Calculated properties

BaHfN2 [I-42d]
functional: LDA
conventional cell volume (Z = 4): 290.2 Å³

Pb3Ge2S5 [R-3m]
functional: PBEsol
unit cell volume (hexagonal axes, 30 atoms): 686.4 Å³

Ca2Zn4S5Se [P3m1]
functional: PBEsol
cell volume: 275.4 Å³
number of formula units Z: 1

La2Bi4Sn6O21 [Fdd2]
functional: r²SCAN
cell volume V (264 atoms): 3693 Å³

BeZn4S4Te [R3m]
functional: r2SCAN+rVV10
cell volume (hexagonal axes): 600.1 Å³
number of atoms in the cell: 30

Y2O2(O2) [P-3m1]
functional: HSE06
cell volume (Z = 1): 81.18 Å³
volume per atom: 13.53 Å³

α-WSi2
functional: MACE-MPA-0 (machine-learned potential)
unit-cell volume: 81.06 Å³
number of atoms in the cell: 6

Fe2Zn3Ge [P63/mmc]
functional: SevenNet-l3i5 (machine-learned potential)
unit cell volume (Z = 2): 167.8 Å³